With DFT (PBEsol), we obtain for RhCo$_{2}$Ni in Pmm2, no. 25 (-0.75% (001) biaxial strain) an average in-plane stress (σ$_{xx}$ + σ$_{yy}$)/2 (tensile > 0) of -3.361 GPa.